First-principles data

| formula | symmetry | functional | result |
|---|---|---|---|
| CaHg3Cl8 | #8 | r²SCAN+rVV10 | formation energy -1.25 eV/atom |
| TiPd2Pt3 | #65 | DFT (r2SCAN) | field gradient Vzz (Ti) 1.00 ×10²¹ V/m²; field gradient's asymmetry (Ti) 0.43; quadrupole coupling size (Ti) 5.96 MHz; highest NQR line (Ti) 1.25 MHz; field gradient Vzz (Pd) -4.55 ×10²¹ V/m²; field gradient's asymmetry (Pd) 0.07 |